{"compound": "ZnAlSbTe", "space_group": "R3m", "system": "temperature: 300, grain: 20, mass of: Al, mass: 114.8", "method": "Boltzmann equation in the hybrid HSE06, with Al's mass set to 114.8", "coherence fraction κ_C/κ_L at room temperature (HSE06 phonon BTE, one element's mass changed) [%]": 0.35, "four-phonon scattering fraction for heat-carrying phonons at room temperature (BTE, HSE06, one element's mass changed) [%]": 13.3, "phonon mean free path at 50% cumulative lattice thermal conductivity at room temperature (BTE, HSE06, one element's mass changed) [nm]": 125.1, "a-axis phonon thermal conductivity κ_ph at room temperature from HSE06 Boltzmann transport with one element's mass artificially changed [W/m-K]": 15.18, "κ_L along b at room temperature (BTE, HSE06, one element's mass modified) [W/m-K]": 15.18, "HSE06 phonon thermal conductivity in the c direction at room temperature from the Boltzmann transport equation with the mass of one atomic species changed [W/m-K]": 14.84}